{"formula": "tetragonal CaRh₂Zr", "sg": "#123", "xc": "r2SCAN", "PDOS(E_F) of calcium 3d orbitals per eV per atom of Ca": 0.17, "PDOS(E_F) of zirconium 4d orbitals per eV per atom of Zr": 0.28, "PDOS(E_F) of rhodium 4d orbitals per eV per atom of Rh": 0.34}
{"formula": "tetragonal AlGeMn₆", "sg": "#123", "xc": "r2SCAN", "PDOS(E_F) of manganese 3d orbitals per eV per atom of Mn": 0.48, "PDOS(E_F) of aluminum 3p orbitals per eV per atom of Al": 0.25, "PDOS(E_F) of germanium 4s orbitals per eV per atom of Ge": 0.018, "PDOS(E_F) of germanium 4p orbitals per eV per atom of Ge": 0.18}
{"formula": "tetragonal InTi₆Zn", "sg": "#123", "xc": "r2SCAN", "PDOS(E_F) of titanium 3d orbitals per eV per atom of Ti": 0.97, "PDOS(E_F) of zinc 3d orbitals per eV per atom of Zn": 0.018, "PDOS(E_F) of indium 5s orbitals per eV per atom of In": 0.008, "PDOS(E_F) of indium 5p orbitals per eV per atom of In": 0.10}
{"formula": "hexagonal BSn₃Zr₅", "sg": "#193", "xc": "r2SCAN", "PDOS(E_F) of zirconium 4d orbitals per eV per atom of Zr": 0.81, "PDOS(E_F) of tin 5s orbitals per eV per atom of Sn": 0.004, "PDOS(E_F) of tin 5p orbitals per eV per atom of Sn": 0.11, "PDOS(E_F) of boron 2p orbitals per eV per atom of B": 0.20}
{"formula": "rhombohedral Ca₃Ni₆Pd₂Pt", "sg": "#166", "xc": "r2SCAN", "PDOS(E_F) of calcium 3d orbitals per eV per atom of Ca": 0.13, "PDOS(E_F) of nickel 3d orbitals per eV per atom of Ni": 0.76, "PDOS(E_F) of palladium 4d orbitals per eV per atom of Pd": 0.25, "PDOS(E_F) of platinum 5d orbitals per eV per atom of Pt": 0.20}
{"formula": "tetragonal CoCrGeO₆", "sg": "#102", "xc": "r2SCAN+U", "PDOS(E_F) of cobalt 3d orbitals per eV per atom of Co": 0.17, "PDOS(E_F) of chromium 3d orbitals per eV per atom of Cr": 0.12, "PDOS(E_F) of germanium 4s orbitals per eV per atom of Ge": 0.001, "PDOS(E_F) of germanium 4p orbitals per eV per atom of Ge": 0.003, "PDOS(E_F) of oxygen 2p orbitals per eV per atom of O": 0.080}
{"formula": "Ba2AgAu3", "sg": "Fmmm", "xc": "r2SCAN", "PDOS(E_F) of barium 5d orbitals per eV per atom of Ba": 0.39, "PDOS(E_F) of silver 4d orbitals per eV per atom of Ag": 0.022, "PDOS(E_F) of gold 5d orbitals per eV per atom of Au": 0.034}
{"formula": "tetragonal Al₄AuPt₃Sr₂", "sg": "#115", "xc": "r2SCAN", "PDOS(E_F) of strontium 4d orbitals per eV per atom of Sr": 0.52, "PDOS(E_F) of platinum 5d orbitals per eV per atom of Pt": 0.26, "PDOS(E_F) of gold 5d orbitals per eV per atom of Au": 0.10, "PDOS(E_F) of aluminum 3p orbitals per eV per atom of Al": 0.56}
{"formula": "Ti10CSb6", "sg": "P-31m", "xc": "r2SCAN", "PDOS(E_F) of titanium 3d orbitals per eV per atom of Ti": 0.85, "PDOS(E_F) of carbon 2p orbitals per eV per atom of C": 0.021, "PDOS(E_F) of antimony 5s orbitals per eV per atom of Sb": 0.004, "PDOS(E_F) of antimony 5p orbitals per eV per atom of Sb": 0.048}
{"formula": "rhombohedral Rh₃Y", "sg": "#166", "xc": "r2SCAN", "PDOS(E_F) of yttrium 4d orbitals per eV per atom of Y": 0.31, "PDOS(E_F) of rhodium 4d orbitals per eV per atom of Rh": 1.00}
{"formula": "orthorhombic Ir₂La₄Sn", "sg": "#63", "xc": "r2SCAN", "PDOS(E_F) of lanthanum 5d orbitals per eV per atom of La": 0.80, "PDOS(E_F) of lanthanum 4f orbitals per eV per atom of La": 0.071, "PDOS(E_F) of iridium 5d orbitals per eV per atom of Ir": 0.11, "PDOS(E_F) of tin 5s orbitals per eV per atom of Sn": 0.018, "PDOS(E_F) of tin 5p orbitals per eV per atom of Sn": 0.49}
{"formula": "tetragonal Hf₃Po₂", "sg": "#139", "xc": "r2SCAN+rVV10", "PDOS(E_F) of hafnium 5d orbitals per eV per atom of Hf": 0.85, "PDOS(E_F) of polonium 6p orbitals per eV per atom of Po": 0.11}